Calculated properties

compound	space group	method	remark	result
Al₂S₃ (aluminium sulfide)	I4₁md	r2SCAN	-	unit cell volume (Z = 4) 478.9 Å³; volume per atom 23.94 Å³
Cu₃Ni	Cmmm	EAM (force field)	doubtful: it relaxed to a cell whose proportions differ from the given one's by over 8%	unit cell volume (Z = 2) 97.52 Å³
NaK₄Cl₅	I4/m	r2SCAN	-	unit cell volume 585.5 Å³; number of atoms in the cell 20
CdO	Fm-3m	r²SCAN+rVV10	-	cell volume V (8 atoms) 103.0 Å³; volume per atom 12.87 Å³
AgCd₂Fe	P4/mmm	PBEsol	-	unit cell volume (Z = 1) 66.51 Å³
CuGeAsTe	R3m	r²SCAN+D3(BJ)-ATM	-	volume of the conventional unit cell (hexagonal axes) 290.6 Å³; number of formula units Z 3; volume per atom 24.22 Å³
InSmBa₂Te₅	Cmc2₁	vdW-DF-cx	-	cell volume 1278 Å³; number of formula units Z 4
B2 PdAl	Pm-3m	LDA	-	unit cell volume 27.61 Å³; number of formula units Z 1; volume per atom 13.80 Å³